Computed values

[DFT-r2SCAN] hexagonal MoN (molybdenum nitride) (No. 194): unit-cell volume = 79.92 Å³, number of atoms in the cell = 8
[r2SCAN+rVV10] triclinic Cd2P2O7 (No. 2): conventional cell volume (Z = 2) = 262.0 Å³
[DFT-PBEsol] hexagonal LiBeAs (lithium beryllium arsenide) (No. 187): volume of the unit cell (Z = 1) = 41.62 Å³, volume per atom = 13.87 Å³
[optB86b-vdW] monoclinic Ag3Mg2BiO6 (silver magnesium bismuth oxide) (No. 12): conventional cell volume (24 atoms) = 329.0 Å³
[DFT-HSE06] monoclinic Ba3ZnNi2O6 (barium zinc nickel oxide) (No. 5): cell volume V = 400.3 Å³, number of formula units Z = 2
[DFT (LDA)] CuInSn (P63mc): unit-cell volume = 123.7 Å³, number of formula units Z = 2, volume per atom = 20.61 Å³
[r2SCAN+rVV10] monoclinic ZnZrTe3 (zinc zirconium telluride) (No. 12): volume of the conventional unit cell = 609.0 Å³, number of atoms in the cell = 20
[EAM (force field)] tetragonal Al-Ag compound AlAg (No. 129): unit-cell volume (Z = 2) = 69.68 Å³
[DFT-r2SCAN] tetragonal Ba-Pd-Bi compound BaPdBi2 (No. 129): unit cell volume = 256.7 Å³, number of atoms in the cell = 8
[DFT-r2SCAN] ZrNb2Sn (Cmcm): cell volume V (16 atoms) = 328.8 Å³
[DFT-r2SCAN] YCuSb (F-43m): unit cell volume = 266.9 Å³, number of atoms in the cell = 12
[HSE06+D3(BJ)] orthorhombic AlGaO3 (aluminum gallium oxide) (No. 36): unit cell volume = 193.6 Å³, number of atoms in the cell = 20